Simulation summary

InGaAlN3 (Cm)
functional: MACE-MPA-0 (machine-learned potential)
cell volume (Z = 2): 150.2 Å³
volume per atom: 12.52 Å³

NaTl2RuF6 (sodium thallium ruthenium fluoride) (Fm-3m)
functional: r²SCAN
unit cell volume (40 atoms): 616.8 Å³

Ti5Zr intermetallic (Amm2)
functional: PBEsol
unit cell volume (12 atoms): 212.0 Å³

Zn2ZrTiO6 (zinc zirconium titanium oxide) (R3)
functional: SevenNet-l3i5+D3(BJ) (machine-learned potential)
unit cell volume (hexagonal axes): 333.7 Å³
number of formula units Z: 3

CaThH4 (P4/mmm)
functional: PBEsol
unit cell volume (6 atoms): 77.34 Å³

CaLaAgSeTe2 (Cmcm)
functional: TM
unit cell volume (Z = 4): 683.4 Å³

Ga3AlSbAs3 (Pmm2)
functional: r²SCAN
cell volume V (8 atoms): 194.3 Å³

Sb2RuCoO6 (P4mm)
functional: LDA
remark: doubtful
unit cell volume (Z = 1): 114.1 Å³
volume per atom: 11.41 Å³

HgAu2TeS (P31)
functional: r2SCAN+rVV10
volume of the conventional unit cell (15 atoms): 415.7 Å³
volume per atom: 27.71 Å³

ordered TiSnTe0.5S1.5Se2 (P1)
functional: r²SCAN
volume of the unit cell (12 atoms): 363.5 Å³

W3Ni intermetallic (P-1)
functional: r²SCAN
cell volume (80 atoms): 1162 Å³

AgNb3VS8 (silver niobium vanadium sulfide) (R3m)
functional: r2SCAN+rVV10
unit cell volume (hexagonal axes): 724.2 Å³
number of atoms in the cell: 39

Sr4AgCuO8 (strontium silver copper oxide) (C2/m)
functional: MACE-MPA-0 (machine-learned potential)
unit-cell volume: 401.2 Å³
number of atoms in the cell: 28

C14H20AgF12N2O2 (P2/c)
functional: SevenNet-l3i5+D3(BJ) (machine-learned potential)
cell volume V (Z = 2): 974.9 Å³
volume per atom: 9.557 Å³

Mo2VSnS8 (molybdenum vanadium tin sulfide) (P-6m2)
functional: PBE+D3(BJ)
unit-cell volume (Z = 1): 218.2 Å³

CsSb (P212121)
functional: r2SCAN+rVV10
unit cell volume: 740.2 Å³
number of formula units Z: 8
volume per atom: 46.26 Å³

Sc2YAl2N5 (scandium yttrium aluminum nitride) (R3m)
functional: r²SCAN
unit cell volume (hexagonal axes, Z = 3): 322.9 Å³

NaCuS (sodium copper sulfide) (Cmcm)
functional: r2SCAN+rVV10
unit cell volume: 227.2 Å³
number of atoms in the cell: 12
volume per atom: 18.93 Å³

BaIr2BAs (I4mm)
functional: MS-B86bl
volume of the unit cell (Z = 2): 193.0 Å³

Y4CCl6 (Pbam)
functional: r2SCAN+rVV10
conventional cell volume: 587.8 Å³
number of atoms in the cell: 22
volume per atom: 26.72 Å³

Co2PdNi (Cmmm)
functional: MACE-MPA-0 (machine-learned potential)
unit cell volume (Z = 2): 97.94 Å³

Sr2Ta2O7 (strontium tantalum oxide) (Cmc21)
functional: SevenNet-l3i5 (machine-learned potential)
remark: doubtful
conventional cell volume (44 atoms): 635.2 Å³
volume per atom: 14.44 Å³

α′-FeCo
functional: PBE
cell volume V: 23.02 Å³
number of atoms in the cell: 2

MoSe3 (molybdenum selenide) (Pnma)
functional: r2SCAN+rVV10
cell volume V (Z = 4): 422.5 Å³

V3CrMn intermetallic (Cmcm)
functional: PET-OMat-S (machine-learned potential)
unit-cell volume: 246.7 Å³
number of formula units Z: 4

PbSO3 (P21/m)
functional: r2SCAN+rVV10
volume of the conventional unit cell (10 atoms): 144.3 Å³
volume per atom: 14.43 Å³

half-Heusler HfPtGe (F-43m)
functional: PET-MAD-S 1.6 (machine-learned potential)
unit cell volume: 229.4 Å³
number of formula units Z: 4

Ba2TiSnO6 (barium titanium tin oxide) (Pmm2)
functional: PET-MAD-S 1.6+D3(BJ) (machine-learned potential)
volume of the conventional unit cell: 134.2 Å³
number of formula units Z: 1

VRh3Ge2 (vanadium rhodium germanide) (Pmn21)
functional: r²SCAN
cell volume: 170.0 Å³
number of formula units Z: 2
volume per atom: 14.17 Å³

Ca2ZnNAs (P21/m)
functional: SevenNet-0 (machine-learned potential)
unit cell volume: 199.4 Å³
number of formula units Z: 2
volume per atom: 19.94 Å³

β-Si3N4 (P63/m)
functional: r²SCAN
unit cell volume (Z = 2): 145.6 Å³

MgCu2Si2 (magnesium copper silicide) (I4/mmm)
functional: r²SCAN
cell volume (Z = 2): 148.6 Å³
volume per atom: 14.86 Å³